With r²SCAN, we obtain for the iron digermanide(110) surface [Fm-3m, cubic] (half a plane of FeGe2 termination above FeGe2) an atom-projected moment m of the Fe atoms closest to the surface of 2.53 μ_B.
With r²SCAN, we obtain for the (112) surface of Mn3B4 [Immm] (ending in B over MnB) an atom-projected moment m of the Mn atoms closest to the surface of 2.83 μ_B.
With r²SCAN, we obtain for the La3Co2Zn2(001) surface [C2/m, monoclinic] (La termination above Zn) an atom-projected moment m of the Co atoms closest to the surface of 1.46 μ_B.
With r²SCAN, we obtain for the Sr2RhF8(20-1) surface [C2/m, monoclinic] (F termination above F and Sr) an atom-projected moment m of the Rh atoms closest to the surface of 0.54 μ_B.
With r²SCAN, we obtain for the (001) surface of Cu2PtO5 [C2/c] (ending in half a plane of O over half a plane of Pt, half a plane of O and O) an atom-projected moment m of the O atoms closest to the surface of 0.27 μ_B.
With r²SCAN+rVV10, we obtain for the PdH2S4O14(100) surface [P2_1/c, monoclinic] (H termination above O) an atom-projected moment m of the Pd atoms closest to the surface of 1.40 μ_B.
Calculations on the Sc5Bi3S(10-10) surface [P6_3/mcm, hexagonal] (Bi termination above Sc) with r²SCAN yield an atom-projected moment m of the Sc atoms closest to the surface of 0.58 μ_B.
With r²SCAN, we obtain for the (102) face of berthierite (FeSb2S4) (Sb termination above S) an atom-projected moment m of the Fe atoms closest to the surface of 3.32 μ_B.
Calculations on the wolframite-type manganese tungstate(110) surface (O termination above O) with r²SCAN+U yield an atom-projected moment m of the Mn atoms closest to the surface of 4.07 μ_B.
Calculations on the PdHfF6(100) surface [Fm-3m, cubic] (F termination above PdHfF4) with r²SCAN yield an atom-projected moment m of the Pd atoms closest to the surface of 1.42 μ_B.
With r²SCAN, we obtain for the BiMnS2Cl(001) surface [Pnma, orthorhombic] (Bi termination above SCl) an atom-projected moment m of the Mn atoms closest to the surface of 4.29 μ_B.
With r²SCAN, we obtain for the Co4Ir5(010) surface [Immm, orthorhombic] (Co2Ir termination above 3 Ir) an atom-projected moment m of the Co atoms closest to the surface of 2.09 μ_B and an atom-projected moment m of the Ir atoms closest to the surface of 0.00 μ_B.